Compound, Space group, Case, Theory, Result, experiment
potassium lithium lutetium chloride (K2LiLuCl6), "Fm-3m, No. 225", -, TASK, calculated excess of the least direct gap over the band gap in TASK 0.00 eV, -
lanthanum ruthenium iodide (La2Ru2I), "P6_3/mmc, No. 194", -, r²SCAN+rVV10, calculated band gap 0.00 eV, -
ordered In0.5Ga0.5Se0.5S0.5, "P-6m2, No. 187", -, "an independent-particle absorption spectrum (r²SCAN+rVV10, shifted to HSE06's gap)", birefringence at 589 nm 0.080; refractive index at 589 nm 2.83; calculated height of the onset of absorption above the band gap 0.09 eV, -
B1 lead selenide, -, -, GFN1-xTB (tight binding), longitudinal speed of sound in a polycrystal 4.208 km/s; transverse speed of sound in a polycrystal 2.309 km/s; elastic Debye temperature 258.8 K, "longitudinal speed of sound 3200 m/s (300 K, ultrasonic pulse-echo), transverse speed of sound 1750 m/s, or 1.75 km/s (300 K, ultrasonic pulse-echo), Debye temperature 138 K (cubic, single crystal)"
CsClF4, "C2/m, No. 12", -, "HSE06, of the electrons alone, at long wavelengths", birefringence 0.218; refractive index 1.491, -
fcc aluminum, -, under 5 GPa, DFT (PBE), density of states within about 0.2 eV of the Fermi level 0.372 states/eV per atom; mean Fermi velocity 14.80 10⁵ m/s; shear modulus (Hill average) 42.44 GPa; Young's modulus (Hill average) 111.6 GPa; elastic constant C11 147.9 GPa; elastic constant C12 77.06 GPa, "Al (Fm-3m) at ambient pressure: shear modulus 26 GPa (typical value), Young's modulus 70 GPa (bulk), C11 106.75 GPa (single crystal, 298 K); Al (fcc, Fm-3m) at ambient pressure: C12 62 GPa"
intermetallic Sr3LaBi2, "Immm, No. 71", -, r2SCAN meta-GGA, mean distance from La to its 5 nearest neighbours 3.492 Å, -
barium tetrafluoroberyllate, "I4_1/a, No. 88", -, r2SCAN meta-GGA, net magnetic moment 0.00 μB per atom, -
cobalt iron fluoride (CoFeF6), "P-1, No. 2", -, r²SCAN+U, density 3.51 g/cm³; energy above competing phases 13 meV/atom, -
delafossite CuInO2, R-3m, -, r²SCAN+rVV10, density 6.45 g/cm³; energy above competing phases 32 meV/atom; cohesive energy 4.48 eV/atom, -
B2 LuAu, -, +3% (001) biaxial strain, DFT (PBE), "density of states within about 0.2 eV of the Fermi level 0.485 states/eV per atom; mean Fermi velocity 6.999 10⁵ m/s; Drude plasma energy (mean over directions) 5.805 eV; Drude plasma energy (in the basal plane) 5.892 eV; Drude plasma energy (along c) 5.628 eV; resistivity times mean free path, ρλ (mean over directions) 11.68 10⁻¹⁶ Ω m²", -
Mn2Co3Ni9P7, P-6, -, r2SCAN meta-GGA, formation energy -0.53 eV per atom, -